Simulation summary

When NbMoSe<sub>5</sub> (space group P2<sub>1</sub>/m, #11) (in the unit cell of NbCrSe<sub>5</sub>) is calculated with HSE06, the computed bandgap is 0.00 eV. We ran HSE06+SOC on GaN/In0.0625Al0.9375N on AlN(0001) (remark: this method failed a lab check: barrier for holes) and found that its valence band offset of GaN with respect to In<sub>0.0625</sub>Al<sub>0.9375</sub>N is 0.692 eV. We ran r2SCAN on Ba2PtSn2 (space group C2/m) and found that its mean interband ε″ (800–2500 nm) is 18. We ran HSE06 on gold monosulfide (space group P2<sub>1</sub>/c, #14) and found that its computed bandgap is 0.90 eV. We ran r²SCAN+SOC on mobile holes (h⁺) in orthorhombic silicon(IV) selenide (space group Ibam, #72) and found that its S (300 K, doping 1e+18 cm⁻³) is 611 μV/K, its S (300 K, doping 1e+19 cm⁻³) is 414 μV/K, its S (300 K, doping 1e+20 cm⁻³) is 224 μV/K and its S (300 K, doping 1e+21 cm⁻³) is 72 μV/K. We ran r2SCAN on Nb<sub>6</sub>InSi (space group Pm-3, #200) and found that its incompressibility is 173 GPa. When Mg<sub>2</sub>Rh<sub>2</sub>Ga<sub>3</sub> (space group C2/m, #12) is calculated with r2SCAN, the C44 is 80.3 GPa, the C55 is 37.9 GPa, the C66 is 49.9 GPa, the C15 is 11.3 GPa, the C25 is 0.9 GPa and the C35 is 22.4 GPa. When MgVF<sub>6</sub> (space group C2, #5) is calculated with r²SCAN+U, the c-axis electron effective mass is 6.3 m₀ and the electron effective mass m<sub>e</sub>* along the a direction is 47 m₀. When La<sub>2</sub>MgCSb (space group P4/mmm, #123) is calculated with r2SCAN, the absolute value of eQV_zz/h at the magnesium nucleus is 23.7 MHz, the Mg NQR frequency ν<sub>NQR</sub> (highest line) is 7.10 MHz, the principal EFG component V<sub>zz</sub> at the C site is 2.27 ×10²¹ V/m², the carbon electric field gradient (EFG) asymmetry parameter is 0.00, the principal EFG component V<sub>zz</sub> at the Sb site is -12.7 ×10²¹ V/m² and the antimony electric field gradient (EFG) asymmetry parameter is 0.00. When substitutional niobium on the hafnium site (NbHf) in Hf<sub>7</sub>ZrO<sub>16</sub> (space group P1, #1) (site at 0.02 0.02 0.5, multiplicity 1, Wyckoff letter a) is calculated with r²SCAN with HSE06 band edges, the no-phonon line energy for hole trapping by the defect in charge state 0 is 3.75 eV, the relaxation energy E<sub>rel</sub> (hole capture, initial charge 0) is 0.92 eV, the mean phonon energy E<sub>ph</sub> for capture of a hole by the 0 charge state is 74 meV, the lower-bound Huang-Rhys factor for capture of a hole by the defect with charge 0 is 12.5 and the vertical emission energy for radiative hole capture by the 0 state is 2.84 eV. We ran HSE06+SOC on mobile holes (h⁺) in Al<sub>4</sub>Sb<sub>3</sub>As (space group P-43m, #215) and found that its S (300 K, doping 1e+18 cm⁻³) is 440 μV/K, its S (300 K, doping 1e+19 cm⁻³) is 247 μV/K, its S (300 K, doping 1e+20 cm⁻³) is 94 μV/K and its S (300 K, doping 1e+21 cm⁻³) is 31 μV/K. When Cs3SrSiS4Br (space group P21/c) (temperature: 300, mass of: Br, mass: 126.9) is calculated with Boltzmann equation in r²SCAN, with Br's mass set to 126.9, the relative coherence contribution to the lattice thermal conductivity at 300 K (BTE, r2SCAN, one element's mass changed) is 65.04 %, the four-phonon contribution to the total scattering rate of heat-carrying phonons at 300 K with one element's mass modified (BTE, r2SCAN) is 24.9 %, the phonon MFP at 50% κ<sub>L</sub> accumulation at 300 K from the r2SCAN BTE with the atomic mass of one element modified is 1.2 nm, the r2SCAN phonon thermal conductivity in the a direction at 300 K from Boltzmann transport theory with one element's mass artificially altered is 0.16 W/m-K, the r2SCAN lattice thermal conductivity κ<sub>lat</sub> in the b direction at 300 K from the Boltzmann transport equation with one element's mass altered is 0.24 W/m-K and the c-axis lattice thermal conductivity at 300 K from the Boltzmann transport equation in r2SCAN with the atomic mass of one element altered is 0.24 W/m-K. We ran r2SCAN on CrRh2Pd (space group R-3m) and found that its interband part of Im ε(ω) at a photon energy of 0.5 eV is 153, its interband part of Im ε(ω) at a photon energy of 0.75 eV is 83, its interband part of Im ε(ω) at a photon energy of 1 eV is 60, its interband part of Im ε(ω) at a photon energy of 1.25 eV is 51, its interband part of Im ε(ω) at a photon energy of 1.5 eV is 39 and its interband part of Im ε(ω) at a photon energy of 2 eV is 29. We ran r²SCAN+rVV10 on WMoTe<sub>2</sub>S<sub>2</sub> (space group P-6m2, #187) (remark: may be too low, without LO-TO splitting) and found that its upper limit of the phonon spectrum is 408 cm^-1. Measurements on LaFeO3 (Pnma) find a saturation moment per atom of 0.0088 μB (orthorhombic perovskite, single crystal, in a saturating field, weak ferromagnetic moment of canted antiferromagnet). We ran optB86b-vdW on orthorhombic lanthanum iron oxide and found that its magnetic moment is 0.60 μB/atom. We ran HSE06 on Br on Se's site in monoclinic InSe (space group C2/m) and found that its (+/0) level's depth below the conduction band minimum is 0.01 eV. When MgNi2As2 (space group I4/mmm) is calculated with r²SCAN+rVV10, the magnetic moment is 0.00 μB/atom. We ran LDA on lead tetroxide (space group Pbam, #55) and found that its computed lowest direct bandgap is 1.551 eV. When a randomly substituted solid solution of InGaP (10.8% In) (space group F-43m, #216) is calculated with r²SCAN+rVV10, the average In–P nearest-neighbor distance is 2.51 Å and the average Ga–P nearest-neighbor distance is 2.36 Å. When Rb<sub>2</sub>KF<sub>6</sub> (space group Pm, #6) is calculated with r²SCAN shifted to the HSE06 gap, the long-wavelength limit of the optical refractive index n<sub>∞</sub> is 1.53, the high-frequency relative permittivity is 2.35, the index of refraction n for 589 nm light is 1.59, the birefringence Δn at long wavelengths is 0.508, the double refraction for 589 nm light is 0.630 and the E<sub>onset</sub> (direct absorption, α = 1/μm) is 3.98 eV. When a vacancy on the beryllium sublattice (VBe) in Ag<sub>2</sub>BeSiS<sub>4</sub> (space group I-4, #82) (growth conditions most conducive to defect formation) is calculated with r²SCAN with HSE06 band edges (remark: further charges may be stable), the defect formation energy ΔH<sub>D</sub>,q (q = +3, E<sub>F</sub> = E<sub>V</sub>) is 1.70 eV, the defect formation energy ΔH<sub>D</sub>,q (q = +2, E<sub>F</sub> = E<sub>V</sub>) is 1.32 eV, the defect formation energy ΔH<sub>D</sub>,q (q = +1, E<sub>F</sub> = E<sub>V</sub>) is 1.39 eV, the defect formation energy ΔH<sub>D</sub>,q (q = 0, E<sub>F</sub> = E<sub>V</sub>) is 1.89 eV and the defect formation energy ΔH<sub>D</sub>,q (q = -2, E<sub>F</sub> = E<sub>V</sub>) is 3.34 eV. We ran r2SCAN on VCr<sub>2</sub>PtN (space group P4/mmm, #123) and found that its CIELAB lightness L* is 79, its a* (CIELAB colour) is -1, its b* coordinate in CIELAB colour space is -1 and its chroma (C*<sub>ab</sub>) is 1. When mobile holes (h⁺) in Sr<sub>4</sub>PtTi<sub>3</sub>O<sub>12</sub> (space group P4/m, #83) is calculated with HSE06+SOC, the S (600 K, doping 1e+18 cm⁻³) is 716 μV/K, the S (600 K, doping 1e+19 cm⁻³) is 518 μV/K, the S (600 K, doping 1e+20 cm⁻³) is 319 μV/K and the S (600 K, doping 1e+21 cm⁻³) is 121 μV/K. When BaLa2O4 (space group Fd-3m) is calculated with r2SCAN, the G-modulus is 27.7 GPa, the Young's modulus is 75.7 GPa, the ν is 0.36, the density ρ is 5.51 g/cc, the B is 92.8 GPa and the A<sub>U</sub> is 0.71.